Crystal & Symmetry & Method & Result \\
\hline
Sc₂Ga₃Al & P6₃/mmc & r²SCAN & unscreened plasma energy of free electrons 4.18 eV; least unscreened plasma energy over polarisations 4.04 eV; lowest plasmon 14.81 eV; sunlight absorbed by an opaque piece 42 %; daylight through a 10 nm film 17 %; width of hyperbolic range 0.00 eV \\
Ni₃Al₅ & C2/c & r²SCAN & unscreened plasma energy of free electrons 4.51 eV; least unscreened plasma energy over polarisations 4.00 eV; lowest plasmon 17.98 eV; plasmonic quality −ε1/ε2 at 633 nm 0.11; sunlight absorbed by an opaque piece 39 %; daylight through a 10 nm film 18 % \\
Np₂Ir₃Zn & R-3m & r²SCAN & unscreened plasma energy of free electrons 3.19 eV; least unscreened plasma energy over polarisations 3.03 eV; lowest plasmon 14.91 eV; plasmonic quality −ε1/ε2 at 633 nm 0.05; sunlight absorbed by an opaque piece 39 %; daylight through a 10 nm film 18 % \\
Sr₂Ag₄Zn₃Ga & P-4m2 & r²SCAN & unscreened plasma energy of free electrons 4.92 eV; least unscreened plasma energy over polarisations 3.97 eV; lowest plasmon 8.86 eV; plasmonic quality −ε1/ε2 at 633 nm 1.6; sunlight absorbed by an opaque piece 21 %; daylight through a 10 nm film 33 % \\